{"compound": "uranium diarsenide", "space_group": "P4/nmm", "method": "r2SCAN+D3", "remark": "in its own antiferromagnetic order", "magnetic moment [μB per formula unit]": 0.00}
{"compound": "vanadium(II) fluoride", "space_group": "P42/mnm", "method": "HSE06", "remark": "other calculations of this phase find no net moment", "magnetic moment [μB per formula unit]": 3.0}
{"compound": "hexagonal gallium(II) sulfide", "method": "rVV10", "magnetic moment [μB per formula unit]": 0.00}
{"compound": "Li4In2H", "space_group": "Cmmm", "method": "r2SCAN+rVV10", "magnetic moment [μB per formula unit]": 0.00}
{"compound": "SnAc2Te", "space_group": "P4/mmm", "method": "r²SCAN", "magnetic moment [μB per formula unit]": 0.00}
{"compound": "DyLiS2", "space_group": "R-3m", "method": "r2SCAN+rVV10", "remark": "4f moments left out", "magnetic moment [μB per formula unit]": 0.00}
{"compound": "CuZn7Ge7TaO24", "space_group": "P1", "method": "r2SCANh", "magnetic moment [μB per formula unit]": 0.00}
{"compound": "Y3Ge5Br", "space_group": "Pmmn", "method": "r2SCAN+rVV10", "magnetic moment [μB per formula unit]": 0.00}
{"compound": "Au2Ag", "space_group": "I4/mmm", "method": "r²SCAN", "magnetic moment [μB per formula unit]": 0.00}
{"compound": "TiScB4", "space_group": "P6/mmm", "method": "r²SCAN", "magnetic moment [μB per formula unit]": 0.00}
{"compound": "Co4Mo4SiGe3", "space_group": "P-43m", "method": "r²SCAN", "remark": "another spin order may be lower", "magnetic moment [μB per formula unit]": 3.90}
{"compound": "rhenium ditelluride", "space_group": "P-1", "method": "r2SCAN+rVV10", "magnetic moment [μB per formula unit]": 0.00}
{"compound": "ZrEu4N4", "space_group": "C2/m", "method": "r²SCAN", "magnetic moment [μB per formula unit]": 28.00}
{"compound": "Mn2La2O7", "space_group": "Fd-3m", "method": "r2SCAN+U", "magnetic moment [μB per formula unit]": 6.00}
{"compound": "V8O", "space_group": "I4/mmm", "method": "r²SCAN", "magnetic moment [μB per formula unit]": 0.00}
{"compound": "α-sodium ferrite", "method": "r²SCAN", "remark": "not the ground state", "magnetic moment [μB per formula unit]": 5.0}